## Hf2ZrSiC4 in P3m1, No. 156, P3m1 atomic arrangement with 10% mixed pairs
rSCAN results
remark: doubtful: it includes the strain energy of another functional's geometry
E − E(P3m1 order, 20% unlike pairs): 0.517 meV/atom

## Fe17O24 in Pm, No. 6
r2SCAN+U results
magnetization M: 0.3 μB per atom

## Y2Ag3Sn in Fmmm, No. 69
r2SCAN results
average net Bader charge per Y atom: 1.68 e
average net Bader charge per Ag atom: -0.82 e
average net Bader charge per Sn atom: -0.90 e

## Au5Ag in P-62m, No. 189
r2SCAN results
DOS within ~0.2 eV of EF: 0.273 states/eV per atom
polarization-averaged intraband plasma energy: 8.234 eV
ħω_p,ab: 8.275 eV
Drude plasma energy ħω_p along the c axis: 8.152 eV
ρ0λ averaged over transport directions: 9.581 10⁻¹⁶ Ω m²
ρλ perpendicular to the c-axis: 9.439 10⁻¹⁶ Ω m²